Co2 Cr3 O12 (Pbcn) by r2SCAN+U -> electrons per atom (filled shells, Co 3d) 6.7, band centre from the valence band top (filled shells, Co 3d) -4.63 eV, electrons per atom (filled shells, Cr 3d) 3.9, band centre from the valence band top (filled shells, Cr 3d) -3.69 eV, electrons per atom (filled shells, O 2p) 4.7, band centre from the valence band top (filled shells, O 2p) -2.32 eV
F10 Np1 Tl4 (C2/m) by r2SCAN -> formation energy -2.6 eV per atom
In2 Sn1 Te1 (Cmcm) by r2SCAN+rVV10 -> density 6.87 g/cm³, energy above competing phases 151 meV/atom, cohesive energy 2.88 eV/atom, states at Fermi level 0.36 per eV per atom
F1 O3 Tc1 (P2₁/c) by r2SCAN+rVV10 -> electron effective mass 4.70 electron masses
TlSbO3 (P6322) by r2SCAN+rVV10 shifted to the HSE06 gap -> refractive index at 589 nm (across c) 2.17, refractive index at 589 nm (along c) 2.13
Cu1 Ir2 Ru1 (P4/mmm) by PBEsol+DMFT -> largest lasting moment of a d shell in the paramagnet 0.146 μB, largest instantaneous moment of a d shell 1.587 μB, mass enhancement of the quasiparticles 1.076
Ni₃N(0001) (P6₃22) on a BP(110) (F-43m) substrate by r2SCAN+rVV10 (remark: this method failed a lab check: work of separation) -> work of separation 3.40 J/m²
SrNiAgGa (R3m), on the lattice of SrNiCuGa by r2SCAN -> mean distance to the nearest neighbour 2.633 Å, mean distance from the Ag site to its 6 nearest neighbours 2.602 Å
Fr3K2H5 (C2/m) by r2SCAN+rVV10 -> electron mass (at 11° from c) 0.54 m_e, electron mass (across that direction) 0.43 m_e
FeNiAl2 (P4/mmm) by r2SCAN -> volume 12 Å³ per atom
Cd1 Pd7 (Fm-3m), +2.4% (110) biaxial strain by HSE06 -> volume 16 Å³ per atom
ScZr2B4C (R-3m) by r2SCAN -> plasma energy in r2SCAN 3.55 eV, resistivity at 300 K of a square wire 8 nm wide in r2SCAN 34.3 μΩ cm, phonon-limited resistivity at 77 K by Ziman's formula in r2SCAN 0.63 μΩ cm, Drude lifetime of the electrons at 300 K in r2SCAN 22.9 fs, rise of the phonon-limited resistivity with temperature at 300 K 0.537 % per K, ratio of the highest to the lowest resistivity by direction in r2SCAN 1.71
C₂₄H₂₂K₂O₁₂P₄ (P-1) by HSE06 -> calculated least direct gap 3.92 eV, calculated band gap with spin-orbit coupling 3.92 eV
Ga1 In1 S2 (C2/m) by HSE06+D3(BJ) (remark: doubtful: it includes the strain energy of another functional's geometry) -> energy of mixing from GaS and InS in the R-3m structure 14.80 meV/atom
AlP (P42/mnm), +1.5% uniaxial strain along [001] by evGW@r2SCAN -> calculated smallest direct gap 2.635 eV; vs expt.: unstrained AlP (phase not stated): smallest direct gap 3.62 eV (77 K)
As3 La1 Si1 (Pbca) by r2SCAN -> electrons per atom (filled shells, La 5d) 2.0, electrons per atom (filled shells, La 4f) 0.2, band centre from the Fermi level (filled shells, La 4f) -1.22 eV, electrons per atom (filled shells, Si 3p) 2.5, electrons per atom (filled shells, As 4s) 1.6, band centre from the Fermi level (filled shells, As 4s) -10.26 eV